{"compound": "Ag2SiO3", "space_group": "P2_12_12_1", "system": "temperature: 300", "method": "DFT (r2SCAN)", "max. principal κL (300 K, BTE, r2SCAN) [W m⁻¹ K⁻¹]": 1.17, "Tr(κL)/3 of the isotopically pure material at 300 K (BTE, r2SCAN functional) [W m⁻¹ K⁻¹]": 0.96, "relative weight of four-phonon processes in the scattering of heat-conducting phonons at 300 K (r2SCAN Boltzmann transport) [%]": 10.8, "Λ at κ_cum/κL = 0.5 (r2SCAN phonon BTE, 300 K) [nm]": 13.1, "BTE-calculated LTC along the a axis at 300 K using r2SCAN [W m⁻¹ K⁻¹]": 0.97, "BTE-calculated b-direction phonon thermal conductivity κph at 300 K in r2SCAN [W m⁻¹ K⁻¹]": 0.70}
{"compound": "Na2Se3", "space_group": "Pnma", "system": "H interstitial defect (H_i)", "method": "hybrid DFT (HSE06)", "(−1/+1) CTL above the VBM [eV]": 0.63, "(−1/+1) CTL below the CBM [eV]": 0.77}
{"compound": "ZnAl10O16", "space_group": "R3m", "system": "O vacancy (V_O), 9b position, fractional coordinates 0.19, 0.81, 0.02", "method": "r2SCAN with HSE06 band edges", "remark": "further charges may be stable", "number of unpaired electrons in the +2 charge state": 0.00, "number of unpaired electrons in the +1 charge state": 1, "number of unpaired electrons in the 0 charge state": 0.00}
{"compound": "PtS2", "space_group": "R-3m", "system": "N atom occupying a S lattice site (N_S)", "method": "r2SCAN+rVV10 with HSE06 band edges", "(0/+1) CTL above the VBM [eV]": 0.10, "(0/+1) CTL below the CBM [eV]": 1.97, "(−1/0) CTL above the VBM [eV]": 1.56, "(−1/0) CTL below the CBM [eV]": 0.52}
{"compound": "BaCu2Zn3", "space_group": "Cmcm", "method": "DFT (r2SCAN)", "Ba 5p electron count per atom (filled states)": 6.0, "centre of gravity of the occupied Ba 5p states with respect to the Fermi energy [eV]": -13.85, "Cu 3d electron count per atom (filled states)": 9.8, "centre of gravity of the occupied Cu 3d states with respect to the Fermi energy [eV]": -3.09, "Zn 3d electron count per atom (filled states)": 10, "centre of gravity of the occupied Zn 3d states with respect to the Fermi energy [eV]": -7.39}
{"compound": "Ca3Si2P4(100) surface", "space_group": "P2_1/c", "system": "Ca (out of CaSi) termination above half a plane of P, Si, 2 Ca, Si (out of CaSi) and P", "method": "DFT (r2SCAN)", "offset of the empty surface band minimum below the bulk CBM [eV]": 0.81, "half the trace of the surface stress tensor (tensile positive) [N/m]": 0.1}
{"compound": "Al7P2As3Sb2", "space_group": "R3m", "system": "neutral Al-on-As antisite (site 1 of 3), 56-atom cell", "method": "hybrid DFT (HSE06)", "calculated HOMO-LUMO gap [eV]": 0.000}
{"compound": "Na8GeAs4", "space_group": "Fd-3m", "system": "As self-interstitial (As_i), in the growth environment that most promotes this defect", "method": "r2SCAN with HSE06 band edges", "E_form at the VBM (q = +1) [eV]": 0.55, "E_form at the VBM (q = 0) [eV]": 1.12, "E_form at the VBM (q = -1) [eV]": 1.97}